We ran r2SCAN+U on Na₂Co₅Mo₄O₁₆Cl₄ (P1̄, No. 2) and found that its total magnetic moment is 9.00 μB per formula unit.

When Rb₂HfZr₃O₉ (P2₁/m, No. 11) is calculated with r2SCAN, the total magnetic moment is 0.00 μB per formula unit.

We ran r2SCAN+rVV10 on YSc₃Te₂ (C2/m, No. 12) and found that its total magnetic moment is 1.12 μB per formula unit.

We ran HSE06 on BiWAsO₆ (Amm2, No. 38) and found that its total magnetic moment is 0.00 μB per formula unit.